Q: What does r2SCAN give for MnZn2 (space group I4/mmm)?
A: The abs(CQ) for Zn is 3.41 MHz and the highest nuclear quadrupole resonance frequency of zinc is 1.02 MHz.

Task: estimate the r²SCAN+U result for Na4CoO3 (space group Cc).
Answer: n-type DOS effective mass 0.58 mₑ, electron effective density of states (Nc) at 300 K 1.1e+19 cm^-3, separation between the lowest conduction band and the next one of the same spin 1.07 eV, valence band DOS mass 30 mₑ, effective density of states for holes at T = 300 K 4.1e+21 cm^-3 and spacing between the uppermost valence band and the next one of like spin 0.00 eV